{"formula": "Ba3P4", "sg": "#43", "xc": "r2SCAN", "bulk modulus [GPa]": 37}
{"formula": "HfZn2Ge2", "sg": "#63", "xc": "r2SCAN", "bulk modulus [GPa]": 111}
{"formula": "Sr2CaWO6", "sg": "#225", "xc": "r2SCAN", "bulk modulus [GPa]": 129}
{"formula": "Rh2InGa", "sg": "P4/mmm", "xc": "r2SCAN", "bulk modulus [GPa]": 188}